At the r²SCAN+U+rVV10 level, LiVCl4 (P-1) shows a net magnetic moment μ of 0.00 μ_B/atom.

According to r2SCAN, InOY₂Zr (P4/mmm, no. 123) has an imaginary dielectric function ε2 (interband only) at 3 eV of 9.9 and an imaginary dielectric function ε2 (interband only) at 5 eV of 6.9.

According to r2SCAN, Cu₂GdGe₂ (I4/mmm, no. 139) has a spectral reflectance R(λ) at 450 nm of 48 %, a spectral reflectance R(λ) at 550 nm of 49 %, a spectral reflectance R(λ) at 633 nm of 51 % and a spectral reflectance R(λ) at 650 nm of 51 %.

According to r²SCAN+rVV10, P42/mnm MgF2(110) on Fd-3m Ag2MoO4(110) has a work of separation (WoS) of 0.56 J/m², a shortest interatomic distance across the interface of 2.01 Å and an interface dipole potential step ΔV of 0.21 eV.

At the r2SCAN level, ZrFe4Ir (F-43m) shows a Fermi-level DOS projected onto Zr 4d orbitals (per eV per Zr atom) of 0.85, a Fermi-level DOS projected onto Fe 3d orbitals (per eV per Fe atom) of 0.62 and a Fermi-level DOS projected onto Ir 5d orbitals (per eV per Ir atom) of 0.72.

According to r2SCAN, Y3Ag4AsS8 (R-3m) has a S 3p orbital occupancy per atom of 4.8 and a band center ε_3p − E_VBM of occupied S states of -2.72 eV.

At the r²SCAN+rVV10 level, La4NiBi2 (I4/mmm) shows an average Bader charge of La of 1.26 e, an average Bader charge of Ni of -1.47 e and an average Bader charge of Bi of -1.78 e.

According to r2SCAN, Ba2Cu5F14 (C2/c) has an energy separation to the next valence band of the same spin of 0.11 eV.